Computed values

Q: What does optB88-vdW give for Ba4Li3AgAs4 (Imm2)?
A: The theoretical energy gap is 0.70 eV.

Task: estimate the DFT-HSE06 result for S32 V17 (P-3m1).
Answer: theoretical energy gap 0.45 eV